Simulation summary

formula & symmetry & theory & result \\
\hline
Y-Mg-Pt-Al compound YMgPt2Al2 & No. 164 & r2SCAN meta-GGA & field gradient Vzz (Y) -3.58 ×10²¹ V/m²; field gradient's asymmetry (Y) 0.00; field gradient Vzz (Mg) 0.00 ×10²¹ V/m²; field gradient Vzz (Al) 3.16 ×10²¹ V/m²; field gradient's asymmetry (Al) 0.00; quadrupole coupling size (Al) 11.2 MHz \\
Ag-Zn compound Ag2Zn & No. 139 & r2SCAN meta-GGA & field gradient Vzz (Ag) -0.61 ×10²¹ V/m²; field gradient's asymmetry (Ag) 0.07; field gradient Vzz (Zn) 0.64 ×10²¹ V/m²; field gradient's asymmetry (Zn) 0.01; quadrupole coupling size (Zn) 1.89 MHz; highest NQR line (Zn) 0.568 MHz \\